- amorphous As<sub>16</sub>Se<sub>45</sub>Si<sub>9</sub>Te<sub>30</sub>: HSE06 (remark: a learned potential made the glass) theoretical E<sub>g</sub> (without band tails) 1.862 eV
- Ti<sub>4</sub>As<sub>5</sub> [I4/m]: r²SCAN+SOC volume per atom 18.6 A^3/atom
- corundum-type In2O3 [R-3c], Sn on In's site: r²SCAN with HSE06 band edges (remark: further charges may be stable; Its formation energy is below zero at every Fermi level, so either the crystal takes up this defect in bulk, or a competing phase that would limit it isn't listed) (+/0) CTL above the VBM 2.72 eV, (+/0) CTL below the CBM 0.02 eV
- pyrochlore Lu<sub>2</sub>Sn<sub>2</sub>O<sub>7</sub>, N replacing O, at (0.41, 0.12, 0.12), Wyckoff 48f: r²SCAN with HSE06 band edges no. of unpaired electrons for defect charge +2 1, no. of unpaired electrons for defect charge +1 2, no. of unpaired electrons for defect charge 0 1, no. of unpaired electrons for defect charge -1 0.00
- AuCl<sub>3</sub> [P2<sub>1</sub>/c]: r²SCAN+rVV10 mean Bader atomic volume of gold 19.9 Å3, mean Bader atomic volume of chlorine 27.6 Å3
- Ba<sub>4</sub>InTe<sub>5</sub> [I4]: r²SCAN+rVV10 ab-plane effective electron mass 11 m_e, electron effective mass along the c axis 0.52 m_e
- CuMn<sub>2</sub>WN<sub>4</sub> [I-4]: r2SCAN crystallographic density D<sub>x</sub> 7.17 g/cm3, cohesion energy 5.07 eV atom⁻¹, DOS at the Fermi level 0.40 per eV per atom
- CaGa<sub>2</sub>Te<sub>4</sub> [I-4]: r²SCAN+rVV10 distance to the convex hull 75 meV/atom, cohesion energy 3.36 eV atom⁻¹, crystallographic density D<sub>x</sub> 4.99 g/cm3, formation energy E<sub>f</sub> calculated with spin–orbit coupling (SOC) -0.742 eV atom⁻¹
- AgSc<sub>2</sub>Se<sub>4</sub> [Fd-3m]: r²SCAN+rVV10 ΔH<sub>f</sub> -1.37 eV atom⁻¹
- Ca2Ga3Ge [Cm]: r2SCAN intensity reflection coefficient at 450 nm 60 %, intensity reflection coefficient at 550 nm 51 %, intensity reflection coefficient at 633 nm 51 %, intensity reflection coefficient at 650 nm 52 %
- amorphous Ge<sub>12</sub>Se<sub>30.1</sub>Si<sub>18</sub>Te<sub>39.9</sub>: r²SCAN+D3 (remark: a learned potential made the glass) ΔE<sub>f</sub> -0.119 eV atom⁻¹
- Rb2InCrI6 [I4/m]: HSE06 maximum absolute local magnetic moment on Cr (atomic-sphere integration) 3.74 μB, maximum absolute local magnetic moment on In (atomic-sphere integration) 0.20 μB